Computed values

[PBEsol] InTi2C MAX phase: cell volume (Z = 2) = 117.4 Å³
[MACE-MPA-0+D3(BJ) (machine-learned potential)] HfZrSn2S8 (space group C2/m): cell volume (24 atoms) = 549.4 Å³
[HSE06+D3(BJ)] HoSI (space group Pmmn): cell volume (6 atoms) = 191.2 Å³
[r²SCAN] Y6Ge2PS3 (space group C2/m): cell volume (Z = 2) = 554.9 Å³